Simulation summary

BaPdAgAu (space group No. 160) was studied in DFT-r2SCAN, where its real part of the dielectric constant at a wavelength of 633 nm equals -1.1 and its imaginary part of the dielectric function at 633 nm equals 7.5.
Within DFT-r2SCAN, SrLa5 (space group No. 123) is found to have a real part of the dielectric constant at a wavelength of 633 nm of -9.1 and an imaginary part of the dielectric function at 633 nm of 21.
Within DFT-r2SCAN, BaIn4Ga2 (space group No. 65) is found to have a real part of the dielectric constant at a wavelength of 633 nm of -18 and an imaginary part of the dielectric function at 633 nm of 26.
Within DFT-r2SCAN, YPd4Sn (space group No. 55) is found to have a real part of the dielectric constant at a wavelength of 633 nm of -5.1 and an imaginary part of the dielectric function at 633 nm of 15.